Computed values

ScAlN<sub>2</sub> (#160)
functional: PET-OMat-S (machine-learned potential)
cell volume V (hexagonal axes): 151.8 Å³
number of formula units Z: 3

Rb<sub>2</sub>PdS<sub>2</sub> (#36)
functional: DFT (r2SCAN)
cell volume (Z = 4): 546.8 Å³

TiPtS<sub>3</sub>Te (#8)
functional: r²SCAN+D3(BJ)
conventional cell volume: 249.4 Å³
number of formula units Z: 2

KCu<sub>2</sub>F<sub>5</sub> (#65)
functional: DFT (r2SCAN)
unit-cell volume: 204.3 Å³
number of atoms in the cell: 16